Simulation summary

Calculations on the 119Sn Mössbauer spectrum of TiNi14Sn (P4/mmm) with DFT-r2SCAN yield an isomer shift (IS) at the Sn site relative to CaSnO$_{3}$ or SnO$_{2}$ of 1.23 mm/s, a nuclear quadrupole splitting of Sn of -0.21 mm/s, a V$_{zz}$ at the Sn nucleus of 2.51 ×10²¹ V/m² and an EFG asymmetry parameter η at the Sn site of 0.00.
With DFT-r2SCAN, we obtain for Zr$_{4}$CAs$_{2}$N (P$\bar{3}$m1) a d$_{NN}$(Zr–N) of 2.34 Å, a d$_{NN}$(Zr–C) of 2.36 Å and a d$_{NN}$(Zr–As) of 2.73 Å.
Calculations on BaCaZn$_{2}$Si$_{2}$ (P$\bar{3}$m1) with DFT-r2SCAN yield a V$_{zz}$ at the Si nucleus of -0.75 ×10²¹ V/m² and an EFG asymmetry parameter η at the Si site of 0.00.
Calculations on ZnPt$_{3}$O$_{6}$ (Cmmm) (T = 300 K) with DFT-r2SCAN yield a phonon frequency below which 50% of the heat is carried of 62 cm^-1 and a phonon frequency below which 90% of the heat is carried of 200 cm^-1.